Calculated properties

| Formula | Space group | Theory | Electron effective mass at 6° from [11̄1] [m_0] | mn* at 17° to the bc-plane normal [m_0] | Electron effective mass at 8° from [011] [m_0] |
|---|---|---|---|---|---|
| C₂₀H₁₆N₂O₂ | No. 2 | r2SCAN+rVV10 | 2.0 | 7.3 | 13 |